First-principles data

Crystal	Symmetry	Functional	Remark	Net moment [μB per formula unit]
CsW₂O₆	Cmmm, No. 65	r²SCAN	-	0.00
KFe₄Sb₁₂ skutterudite	-	r²SCAN	-	0.00
Sc₃IrIn₅	P6̄2m, No. 189	r²SCAN	-	0.00
LiMo₆S₈	P1, No. 1	r²SCAN	-	0.00
La2GdMg3Pt2Au	Amm2	r²SCAN	-	0.00
nickel antimonate (NiSb₂O₆)	P4₂/mnm, No. 136	r²SCAN	other calculations of this phase find no net moment	2.00
Sr₂Ag₂CoO₂Se₂	I4/mmm, No. 139	PBEsol	another spin order may be lower	2.31
Nb3C	P6322	r²SCAN	-	0.00